{"compound": "CaNiSi", "space_group": "#129", "method": "HSE06 hybrid DFT", "unit cell volume [Å³]": 111.7, "number of formula units Z": 2}
{"compound": "Ca2MgAg4Ga3", "space_group": "#115", "method": "r2SCAN meta-GGA", "volume of the conventional unit cell (Z = 1) [Å³]": 210.4}